Simulation summary

Compound & Symmetry & Theory & Result \\
\hline
LaYSc2O6 & Pmn21 & DFT-r2SCAN & cell volume (Z = 2) 256.2 Å³; volume per atom 12.81 Å³ \\
Fe2WO6 & P42/mnm & r2SCAN+U+rVV10 & conventional cell volume (Z = 2) 191.7 Å³ \\
CeCuGe & P6_3/mmc & DFT-r2SCAN & conventional cell volume (6 atoms) 127.1 Å³ \\
ordered Ta1.5Nb1.5In & I4mm & DFT-HSE06 & cell volume V 299.3 Å³; number of atoms in the cell 16; volume per atom 18.71 Å³ \\
Ba4CaZr5O15 & Cmmm & PET-OMat-S (machine-learned potential) & unit-cell volume 748.9 Å³; number of formula units Z 2 \\
SnTaO3 & C2 & DFT-PBEsol & unit-cell volume 334.1 Å³; number of formula units Z 4 \\
hexagonal Y2O3 & P-3m1 & DFT-PBEsol & unit cell volume (5 atoms) 66.25 Å³ \\
1T-NbTe2 & P-3m1 & DFT (LDA) & unit-cell volume 76.24 Å³; number of formula units Z 1 \\